Crystal  Space group  Method  Remark  Result
Tl2TiF6  P-3m1  r²SCAN+U+rVV10  -  unit-cell volume 140.4 Å³; number of formula units Z 1; volume per atom 15.60 Å³
AgCuF4  P21/c  r2SCAN  -  volume of the unit cell 156.1 Å³; number of atoms in the cell 12; volume per atom 13.01 Å³
Hg4ZnSe2Te3  R3m  HSE06  -  cell volume V (hexagonal axes) 950.8 Å³; number of formula units Z 3
Ta2Nb4MoW5  Cm  SevenNet-l3i5 (machine-learned potential)  -  unit-cell volume 410.1 Å³; number of formula units Z 2; volume per atom 17.09 Å³
Zr3Si3N8  R3  PBEsol  -  unit cell volume (hexagonal axes, 42 atoms) 489.3 Å³
HfZrInGa  P4mm  SevenNet-l3i5 (machine-learned potential)  doubtful: it relaxed to a cell whose proportions differ from the given one's by over 8%  unit cell volume 80.82 Å³; number of formula units Z 1; volume per atom 20.20 Å³
TiWSe4  P-6m2  GFN1-xTB (tight binding)  doubtful: it relaxed to a cell whose proportions differ from the given one's by over 8%  cell volume 112.7 Å³; number of atoms in the cell 6
AgCr11O17  R3m  PBE+U  -  unit cell volume (hexagonal axes) 1107 Å³; number of formula units Z 3
titanium triselenide  Cmcm  r²SCAN+D3(BJ)  -  volume of the conventional unit cell (Z = 4) 349.6 Å³; volume per atom 21.85 Å³
MnIr3  Pm-3m  MACE-MPA-0 (machine-learned potential)  -  conventional cell volume 56.44 Å³; number of atoms in the cell 4
LaCoAs  I41md  PBEsol  -  cell volume V (Z = 4) 235.7 Å³; volume per atom 19.64 Å³
Nb10SnPb  C2/m  r2SCAN  -  unit cell volume (Z = 2) 448.5 Å³